DFT results

rVV10 predicts that ThTe2I2 (C2/m, No. 12) has a volume of the unit cell (Z = 4) of 806.4 Å³.